| compound | symmetry | functional | magnetic moment [μB per formula unit] |
|---|---|---|---|
| RbKCO₃ | P2₁/c, #14 | DFT-HSE06 | 0.00 |
| UPSe | P4/nmm, #129 | rVV10 | 2.33 |
| CsBi3Ge2As6O24 | P-3 | DFT-r2SCAN | 0.00 |
| VW₂Be₃ | P6₃/mmc, #194 | DFT-r2SCAN | 1.08 |